formula; space group; method; result
CuNiTe2; P-4m2; r2SCAN+rVV10; "plasma frequency 4.90 eV; RMS Fermi velocity 5.28 ×10⁵ m/s; product of resistivity and mean free path 11.0 ×10⁻¹⁶ Ω m²; smallest intraband plasma frequency 4.36 eV; largest principal value of ωp 5.15 eV; ρλ product along the best axis 9.87 ×10⁻¹⁶ Ω m²"
Y2Pt2Al3; C2/m; r2SCAN; "Y 4d projected DOS at the Fermi level (states/eV per Y atom) 0.81; Pt 5d projected DOS at the Fermi level (states/eV per Pt atom) 0.18; Al 3p projected DOS at the Fermi level (states/eV per Al atom) 0.37"